{"formula": "CoSO4", "sg": "Cmcm", "xc": "r2SCAN+U", "net magnetization [μB/atom]": 0.0}
{"formula": "FeSnF6", "sg": "R-3", "xc": "LDA+U", "net magnetization [μB/atom]": 0.5}
{"formula": "Ti2CrRh", "sg": "P4/mmm", "xc": "r2SCAN meta-GGA", "net magnetization [μB/atom]": 0.2}
{"formula": "beta-BiFeO3", "sg": "Pnma", "xc": "r2SCAN+U", "net magnetization [μB/atom]": 0.0, "experiment": "BiFeO3 (perovskite): saturation moment per atom 0.01 μB (in a saturating field, 5 K, weak ferromagnetism of canted antiferromagnet, epitaxial film, SQUID magnetometry)"}
{"formula": "BaBe(PO4)F", "sg": "Cc", "xc": "r2SCAN meta-GGA", "net magnetization [μB/atom]": 0.0}
{"formula": "VFeNi2", "sg": "P4/mmm", "case": "+1% biaxial strain in the (001) plane, other dimensions held", "xc": "BEEF-vdW", "remark": "doubtful", "net magnetization [μB/atom]": 0.2}
{"formula": "CeMnAl2", "sg": "Cmcm", "xc": "r2SCAN meta-GGA", "net magnetization [μB/atom]": 0.0}
{"formula": "BaZrSnO5", "sg": "R-3m", "xc": "r2SCAN meta-GGA", "net magnetization [μB/atom]": 0.0}
{"formula": "Be8Si8Sb15N", "sg": "C2", "xc": "HSEsol", "net magnetization [μB/atom]": 0.0}
{"formula": "Cs2FeF6", "sg": "P-3m1", "case": "spins ferromagnetic", "xc": "r2SCAN meta-GGA", "net magnetization [μB/atom]": 0.4}
{"formula": "CoInAlSe4", "sg": "I-4", "xc": "PBEsol+SOC", "net magnetization [μB/atom]": 0.4}
{"formula": "Rb3Ca2NbO6", "sg": "C2/m", "xc": "HSEsol", "net magnetization [μB/atom]": 0.0}
{"formula": "VMo2Si6", "sg": "Immm", "xc": "OFR2", "net magnetization [μB/atom]": 0.0}
{"formula": "Ca3Y2NpN6", "sg": "C2/m", "xc": "r2SCAN meta-GGA", "net magnetization [μB/atom]": 0.0}
{"formula": "VZn15", "sg": "P-6m2", "xc": "r2SCAN meta-GGA", "net magnetization [μB/atom]": 0.0}
{"formula": "AgAlTeSe", "sg": "Cc", "xc": "r2SCAN meta-GGA", "net magnetization [μB/atom]": 0.0}
{"formula": "corundum-type Mn2O3", "sg": "R-3c", "xc": "DFT (PBEsol)", "net magnetization [μB/atom]": 0.8}
{"formula": "CrMo2O8", "sg": "P-3m1", "xc": "r2SCAN+rVV10", "net magnetization [μB/atom]": 0.2}
{"formula": "Pt2As3", "sg": "R-3c", "xc": "r2SCAN meta-GGA", "net magnetization [μB/atom]": 0.0}
{"formula": "hcp Ni", "sg": "P63/mmc", "xc": "DFT-LDA", "net magnetization [μB/atom]": 0.6, "experiment": "Ni (Fm-3m): saturation moment per atom 0.6 μB (bulk value)"}
{"formula": "CrIr4Rh2Pd", "sg": "P-4m2", "xc": "DFT (PBEsol)", "remark": "doubtful", "net magnetization [μB/atom]": 0.0}
{"formula": "La4Mg", "sg": "I4/mmm", "xc": "r2SCAN meta-GGA", "net magnetization [μB/atom]": 0.1}
{"formula": "Sc3SeS2", "sg": "P-3m1", "xc": "r2SCAN meta-GGA", "net magnetization [μB/atom]": 0.0}
{"formula": "ordered Sn0.5Ge0.5O2", "sg": "I-4", "xc": "r2SCAN meta-GGA", "net magnetization [μB/atom]": 0.0}